DFT results

DFT (PBEsol) run on Pt2Si3C3Sn2 (space group P3m1) finished: density of states within about 0.4 eV of the Fermi level = 0.260 states/eV per atom
r2SCAN+D4 run on SiNH2Cl6 (space group P1) finished: density = 1.82 g/cm³
hybrid DFT (HSE06) run on LiPbCl3 (space group R3c) finished: computed band gap = 5.0 eV
DFT (r2SCAN) run on TeO2 (space group P21/c) finished: hole mass in the heaviest direction = 3.65 mₑ, holes' distance to the next band at their edge = 0.34 eV, electrons' least distance to the next band, among the states near their edge = 0.44 eV, holes' least distance to the next band, among the states near their edge = 0.18 eV, mean hole mass within the layers in r2SCAN = 0.99 mₑ
HSEsol run on Cs2NaSbBr6 (space group Fm-3m) finished: volume = 36 Å³ per atom
DFT (r2SCAN) run on ScFe6Ga6 (space group Immm) finished: magnetisation = 0.84 T, size of the spin polarisation at Fermi level = 53 %
DFT-LDA run on Zn4ZrSnSiGeN8 (space group P1) finished: electron effective mass = 0.27 electron masses
r2SCAN+D4 run on CuScCl4 (space group P2/c) finished: volume = 23 Å³ per atom